Calculated properties

trigonal Al3NPAs in #156 was studied in GGA-PBE, where its cell volume V (Z = 1) equals 109.4 Å³.
Within r²SCAN, monoclinic CaZnF5 in #15 is found to have a unit cell volume (28 atoms) of 398.4 Å³.
monoclinic W2Sn2S7Se in #8 was studied in PBE+D3(BJ), where its unit cell volume equals 496.6 Å³ and its number of atoms in the cell equals 24.
Within GFN1-xTB (tight binding), r-boron nitride is found to have a conventional cell volume (hexagonal axes, Z = 3) of 55.46 Å³.
tetragonal ZrTi2NbN4 in #99 was studied in GGA-PBEsol, where its cell volume equals 82.42 Å³ and its number of formula units Z equals 1.
Within r²SCAN, monoclinic La3MoO6 in #12 is found to have a unit cell volume (40 atoms) of 654.8 Å³ and a volume per atom of 16.37 Å³.
trigonal LiCrVF6 in #150 was studied in r2SCAN+U, where its volume of the unit cell equals 298.1 Å³ and its number of formula units Z equals 3.
Within r²SCAN, tetragonal AgCuIn2S4 in #121 is found to have a volume of the conventional unit cell (Z = 2) of 364.1 Å³.
Within HSE, orthorhombic Mn3Zn2Al in #65 is found to have a unit cell volume (Z = 2) of 186.2 Å³.
tetragonal NaMnAs in #129 was studied in rev-vdW-DF2 (remark: not the ground state), where its volume of the conventional unit cell (6 atoms) equals 106.2 Å³.
cotunnite-type SrH2 in Pnma was studied in MACE-MPA-0 (a learned potential that was trained on PBE), at its own relaxed structure and not DFT's, where its conventional cell volume equals 182.2 Å³ and its number of formula units Z equals 4.
monoclinic PbCd2Te3 in #15 was studied in r²SCAN, where its volume of the conventional unit cell (24 atoms) equals 725.9 Å³.
Within r²SCAN, tetragonal Co6AlGe in #123 is found to have a unit cell volume (8 atoms) of 90.24 Å³ and a volume per atom of 11.28 Å³.
tetragonal RbLiZnS2 in #119 was studied in r²SCAN, where its unit cell volume equals 215.7 Å³ and its number of formula units Z equals 2.
Within r²SCAN, orthorhombic MgHg2Se3 in #36 is found to have a volume of the unit cell (24 atoms) of 681.8 Å³.
Within MACE-MPA-0 (machine-learned potential), Li2TaNb5O16 in P1 is found to have a unit cell volume of 291.2 Å³, a number of atoms in the cell of 24 and a volume per atom of 12.13 Å³.
Within GGA-PBE, NaCu3Ru2S6 in C2/m is found to have a volume of the unit cell of 482.2 Å³ and a number of atoms in the cell of 24.
Within BEEF-vdW, Y2CN2O2 in P63/mmc is found to have a conventional cell volume (14 atoms) of 199.6 Å³.
Within MACE-MPA-0 (machine-learned potential), orthorhombic Li3La3Si4 in #38 is found to have a unit cell volume of 476.2 Å³ and a number of atoms in the cell of 20.
Na4ZnHg3As4 in I-42m was studied in GGA-PBEsol, where its unit cell volume (24 atoms) equals 542.9 Å³.
Within r²SCAN, rock-salt vanadium(III) nitride in #225 is found to have a unit cell volume of 69.21 Å³ and a number of atoms in the cell of 8.
Within PET-OMat-S+D3(BJ) (machine-learned potential), trigonal Mg2Cd2SSe3 in #156 is found to have a cell volume V (8 atoms) of 211.0 Å³.
cubic antiperovskite Ca3SnO was studied in GGA-PBEsol, where its conventional cell volume (5 atoms) equals 109.4 Å³.
orthorhombic Zr4NiCu in #65 was studied in r²SCAN, where its unit cell volume equals 226.6 Å³ and its number of formula units Z equals 2.
Within GGA-PBEsol, Hg2SSe in P3m1 is found to have a volume of the conventional unit cell of 109.0 Å³ and a number of atoms in the cell of 4.
Within r²SCAN, trigonal Ni2PdPt6 in #162 is found to have a unit cell volume (9 atoms) of 130.5 Å³.
Within r²SCAN, hexagonal RhIn in #191 is found to have a unit cell volume of 117.6 Å³ and a number of atoms in the cell of 6.
orthorhombic RbAlHf2SO5 in #47 was studied in SevenNet-l3i5+D3(BJ) (machine-learned potential), where its volume of the unit cell (Z = 1) equals 162.7 Å³.
cubic Au2In in #227 was studied in r²SCAN, where its conventional cell volume (Z = 8) equals 489.2 Å³.
Within r²SCAN, Nb4W4Mo3 in C2/m is found to have a unit cell volume of 362.1 Å³, a number of formula units Z of 2 and a volume per atom of 16.46 Å³.
marcasite-type OsAs2 was studied in PBE0, where its cell volume (Z = 2) equals 100.7 Å³.
Within TPSS, bcc gold is found to have a unit cell volume of 34.94 Å³ and a number of atoms in the cell of 2.